First-principles data

r2SCAN run on CrIr5P [P4/mmm] finished: energy above hull (E_hull) = 83 meV per atom, cohesive energy per atom = 6.33 eV/atom, total DOS at the Fermi energy = 0.53 per eV per atom, unrenormalised electronic heat capacity coefficient = 8.68 mJ/(mol K²), crystal density = 17.64 g cm⁻³, E_form (SOC) = -0.250 eV/atom
r2SCAN run on S3UZr [No. 62] finished: energy above hull (E_hull) = 59 meV per atom, cohesive energy per atom = 5.85 eV/atom, total DOS at the Fermi energy = 0.38 per eV per atom, unrenormalised electronic heat capacity coefficient = 4.45 mJ/(mol K²), crystal density = 6.94 g cm⁻³, E_form (SOC) = -1.833 eV/atom
r2SCAN run on Au9Zn4 [No. 87] finished: energy above hull (E_hull) = 11 meV per atom, cohesive energy per atom = 2.98 eV/atom, total DOS at the Fermi energy = 0.27 per eV per atom, unrenormalised electronic heat capacity coefficient = 8.5 mJ/(mol K²), crystal density = 15.82 g cm⁻³, E_form (SOC) = -0.164 eV/atom
PBEsol+DMFT run on Ni2ScZr [No. 225] finished: Sommerfeld parameter γ = 8.908 mJ/(mol K²)
PBEsol+DMFT run on MnZn4Zr [No. 216] finished: Sommerfeld parameter γ = 48.672 mJ/(mol K²)
r2SCAN run on CaYAu3 [Cmcm] finished: energy above hull (E_hull) = 107 meV per atom, cohesive energy per atom = 4.08 eV/atom, total DOS at the Fermi energy = 0.63 per eV per atom, unrenormalised electronic heat capacity coefficient = 7.40 mJ/(mol K²), crystal density = 10.32 g cm⁻³, E_form (SOC) = -0.802 eV/atom
PBEsol run on AgBiBr2S [No. 63] finished: lowest zone-centre optic mode frequency (negative when imaginary) = 31.50 1/cm, linear CTE α_avg (300 K) = 21.39 ppm/K, heat-capacity-weighted average of the mode Grüneisen parameters at 300 K = 1.758, heat capacity C_p at 300 K = 124.50 J/(mol K), entropy at 298.15 K = 226.45 J/(mol K)
PBEsol+DMFT run on MnOsSi2 [No. 4], 6 GPa finished: Sommerfeld parameter γ = 11.292 mJ/(mol K²)
r2SCAN run on B4RuY [No. 55] finished: energy above hull (E_hull) = 0.0 meV per atom, cohesive energy per atom = 6.55 eV/atom, total DOS at the Fermi energy = 0.13 per eV per atom, unrenormalised electronic heat capacity coefficient = 1.92 mJ/(mol K²), crystal density = 6.37 g cm⁻³
PBEsol run on O3ScY [No. 148] finished: lowest zone-centre optic mode frequency (negative when imaginary) = 166.4 1/cm, linear CTE α_avg (300 K) = 6.202 ppm/K, heat-capacity-weighted average of the mode Grüneisen parameters at 300 K = 1.161, heat capacity C_p at 300 K = 100.00 J/(mol K), entropy at 298.15 K = 94.45 J/(mol K)
PBEsol+DMFT run on BaFeP2Pt [No. 22], uniaxial [110] strain of -4.5% finished: Sommerfeld parameter γ = 11.705 mJ/(mol K²)
PBEsol run on CaN2Zr [No. 166] finished: entropy at 298.15 K = 72.32 J/(mol K)
PBEsol+DMFT run on CaFeGe2Ir [No. 119] finished: Sommerfeld parameter γ = 16.935 mJ/(mol K²)
r2SCAN run on CuSe4Zr2 [No. 227] finished: energy above hull (E_hull) = 54 meV per atom, cohesive energy per atom = 4.92 eV/atom, total DOS at the Fermi energy = 0.46 per eV per atom, unrenormalised electronic heat capacity coefficient = 7.63 mJ/(mol K²), crystal density = 5.76 g cm⁻³
r2SCAN run on Mg2Pd4Pt2B [I4/mmm] finished: energy above hull (E_hull) = 0.0 meV per atom, cohesive energy per atom = 4.80 eV/atom, total DOS at the Fermi energy = 0.36 per eV per atom, unrenormalised electronic heat capacity coefficient = 7.56 mJ/(mol K²), crystal density = 11.09 g cm⁻³, E_form (SOC) = -0.635 eV/atom
PET-OMAD-S (machine-learned potential) run on MnNb [Pm-3m] finished: linear CTE α_avg (300 K) = 8.051 ppm/K, heat-capacity-weighted average of the mode Grüneisen parameters at 300 K = 1.889, heat capacity C_p at 300 K = 46.68 J/(mol K), entropy at 298.15 K = 55.98 J/(mol K)
r2SCAN run on As2HfNbSi2 [No. 99] finished: energy above hull (E_hull) = 11 meV per atom, cohesive energy per atom = 5.34 eV/atom, total DOS at the Fermi energy = 0.25 per eV per atom, unrenormalised electronic heat capacity coefficient = 3.54 mJ/(mol K²), crystal density = 7.82 g cm⁻³, E_form (SOC) = -0.695 eV/atom
PBEsol+DMFT run on AgAl6Co6Cu2 [No. 69] finished: Sommerfeld parameter γ = 99.33 mJ/(mol K²)
r²SCAN+rVV10 run on UO2(O2)·4H2O [C2/c] finished: constant-volume heat capacity at 50 K = 41 J/(mol K), constant-volume heat capacity at 100 K = 97 J/(mol K), constant-volume heat capacity at 200 K = 172 J/(mol K), constant-volume heat capacity at 298 K = 221 J/(mol K), constant-volume heat capacity at 600 K = 299 J/(mol K), constant-volume heat capacity at 1000 K = 343 J/(mol K)
r2SCAN run on MgTiSn4 [I4/mcm] finished: energy above hull (E_hull) = 131 meV per atom, cohesive energy per atom = 3.30 eV/atom, total DOS at the Fermi energy = 0.61 per eV per atom, unrenormalised electronic heat capacity coefficient = 8.58 mJ/(mol K²), crystal density = 6.34 g cm⁻³, E_form (SOC) = -0.059 eV/atom
r2SCAN run on Ni2PtRh [No. 119] finished: energy above hull (E_hull) = 20 meV per atom, cohesive energy per atom = 5.16 eV/atom, total DOS at the Fermi energy = 0.89 per eV per atom, unrenormalised electronic heat capacity coefficient = 8.36 mJ/(mol K²), crystal density = 13.49 g cm⁻³, E_form (SOC) = -0.057 eV/atom
r²SCAN+rVV10 run on InGa7Sb8 [F-43m] finished: 50 K vibrational entropy = 98 J/(mol K), 100 K vibrational entropy = 245 J/(mol K), 200 K vibrational entropy = 469 J/(mol K), 298 K vibrational entropy = 618 J/(mol K), 600 K vibrational entropy = 890 J/(mol K), 1000 K vibrational entropy = 1093 J/(mol K)
r2SCAN run on Cs4H10Mg3 [No. 64] finished: constant-volume heat capacity at 50 K = 90 J/(mol K), constant-volume heat capacity at 100 K = 136 J/(mol K), constant-volume heat capacity at 200 K = 197 J/(mol K), constant-volume heat capacity at 298 K = 253 J/(mol K), constant-volume heat capacity at 600 K = 354 J/(mol K), constant-volume heat capacity at 1000 K = 394 J/(mol K)
r2SCAN run on Bi3CuS6Sr [No. 26] finished: constant-volume heat capacity at 50 K = 101 J/(mol K), constant-volume heat capacity at 100 K = 183 J/(mol K), constant-volume heat capacity at 200 K = 243 J/(mol K), constant-volume heat capacity at 298 K = 260 J/(mol K), constant-volume heat capacity at 600 K = 271 J/(mol K), constant-volume heat capacity at 1000 K = 273 J/(mol K)